Q: What does rVV10 give for C10H7N3 (P-1)?
A: The volume of the unit cell is 401.8 Å³ and the number of atoms in the cell is 40.

Q: What does PET-OMat-S (machine-learned potential) give for Hf$_2$Rh$_4$NiPd intermetallic (Cmmm)?
A: The volume of the unit cell is 241.1 Å³ and the number of atoms in the cell is 16.

Task: estimate the r²SCAN+SOC result for W$_3$ZnCd$_2$Al$_6$ intermetallic (Fmmm).
Answer: volume of the unit cell (48 atoms) 753.2 Å³ and volume per atom 15.69 Å³

Task: estimate the PBE result for tetragonal scheelite KO$_4$I.
Answer: volume of the unit cell 446.1 Å³ and number of formula units Z 4

Task: estimate the PBEsol result for Mg$_4$HfZrTi$_2$O$_{12}$ (R3).
Answer: volume of the unit cell (hexagonal axes) 644.2 Å³ and number of formula units Z 3

Q: What does r2SCAN give for SrAs (strontium arsenide) (P6$_3$/mmc)?
A: The volume of the unit cell is 247.9 Å³ and the number of formula units Z is 4.

Q: What does r2SCAN give for CoPd$_2$ intermetallic (I4$_1$/amd)?
A: The volume of the unit cell is 334.3 Å³, the number of formula units Z is 8 and the volume per atom is 13.93 Å³.

Task: estimate the PBEsol result for CsNaTeSe (P3m1).
Answer: volume of the unit cell 155.5 Å³ and number of formula units Z 1

Task: estimate the PBEsol result for pyrite-type MgSe$_2$.
Answer: volume of the unit cell 265.0 Å³ and number of atoms in the cell 12

Task: estimate the r2SCAN result for Mo$_3$IrRhAl$_3$ intermetallic (P3m1).
Answer: volume of the unit cell (Z = 1) 125.1 Å³

Task: estimate the r2SCAN result for Sc$_2$PtAg intermetallic (P4/mmm).
Answer: volume of the unit cell 74.91 Å³ and number of formula units Z 1

Q: What does r2SCAN give for Mg$_2$BeSi$_3$N$_6$ (Cc)?
A: The volume of the unit cell is 469.0 Å³ and the number of atoms in the cell is 48.

Q: What does PET-OMat-S (machine-learned potential) give for Co$_2$NiSn$_6$ intermetallic (P-3m1)?
A: The volume of the unit cell (9 atoms) is 180.1 Å³.

Task: estimate the PBE result for TaNb$_2$C$_3$ (tantalum niobium carbide) (P-3m1).
Answer: volume of the unit cell 68.23 Å³ and number of formula units Z 1

Task: estimate the r²SCAN+rVV10 result for RuWO$_4$N (Pccn).
Answer: volume of the unit cell 607.6 Å³, number of atoms in the cell 56 and volume per atom 10.85 Å³

Task: estimate the r²SCAN+rVV10 result for Y$_6$NiPdAg$_4$ intermetallic (C2/m).
Answer: volume of the unit cell (24 atoms) 535.0 Å³